Simulation summary

Calculations on YIr$_{2}$B (No. 180) with r²SCAN yield a shortest Ir–B bond length of 2.09 Å and a shortest Y–B bond length of 2.97 Å. Calculations on Na$_{4}$OsO$_{5}$ (No. 79) with r²SCAN yield a shortest Os–O bond length of 1.88 Å and a shortest Na–O bond length of 2.29 Å. Calculations on TaCuAu$_{4}$ (No. 123) with r²SCAN yield a shortest Cu–Au bond length of 2.67 Å and a shortest Ta–Au bond length of 2.85 Å. Calculations on BaMgGe (No. 194) with r²SCAN yield a shortest Mg–Ge bond length of 2.73 Å and a shortest Ba–Mg bond length of 3.63 Å.